Calculated properties

PBEsol+DMFT gives the (100) surface of LaFeSn3 (I4mm) (9.3 Å film) an electronic specific-heat coefficient γ of 42.740 mJ/(mol K²).
PBEsol+DMFT predicts that Co9CrSc2 (P4/mmm) has an electronic specific-heat coefficient γ of 81.01 mJ/(mol K²).
PBEsol+DMFT predicts that NbW (P2_1/m) has an electronic specific-heat coefficient γ of 3.110 mJ/(mol K²).
PBEsol+DMFT gives Ni2P2Sm (Fmmm) an electronic specific-heat coefficient γ of 4.495 mJ/(mol K²).
PBEsol+DMFT gives Co6RhRu (Pmm2) (-2% equibiaxial strain in (001)) an electronic specific-heat coefficient γ of 94.16 mJ/(mol K²).
PBEsol+DMFT gives the (0 0 1) face of AlCo8 (I4/mmm) (7.0-Å-thick slab) an electronic specific-heat coefficient γ of 253.89 mJ/(mol K²).
PBEsol+DMFT gives Co3IrY2 (R-3m) an electronic specific-heat coefficient γ of 29.646 mJ/(mol K²).
PBEsol+DMFT predicts that ordered Zr0.25Ti0.75Te2 (R-3m) (-1.5% uniaxial deformation along [1-100]) has an electronic specific-heat coefficient γ of 2.439 mJ/(mol K²).
PBEsol+DMFT gives CoNi7Pd3Pt (Pmm2) (in the unit cell of Fe3CoPtNi7) an electronic specific-heat coefficient γ of 203.6 mJ/(mol K²).
PBEsol+DMFT predicts that AuBa2CoN (P4/mmm) has an electronic specific-heat coefficient γ of 29.420 mJ/(mol K²).
PBEsol+DMFT gives Hf2Mn2Zn (Immm) an electronic specific-heat coefficient γ of 16.000 mJ/(mol K²).
PBEsol+DMFT predicts that the (100) surface of Co2Al (Cmmm) (8.0 Å film) has an electronic specific-heat coefficient γ of 52.95 mJ/(mol K²).
PBEsol+DMFT predicts that C4SiTa2Ti (P3m1) (40% unlike-species pairs, P3m1 ordering) has an electronic specific-heat coefficient γ of 10.456 mJ/(mol K²).
PBEsol+DMFT predicts that CoSi2WZr (I-4m2) (-1.5% equibiaxial strain in (110)) has an electronic specific-heat coefficient γ of 21.355 mJ/(mol K²).
PBEsol+DMFT predicts that AuNi2Pt3 (P4/mmm) (P = 10 GPa) has an electronic specific-heat coefficient γ of 35.730 mJ/(mol K²).
PBEsol+DMFT predicts that GeRu2 (P6_3/mmc) has an electronic specific-heat coefficient γ of 17.697 mJ/(mol K²).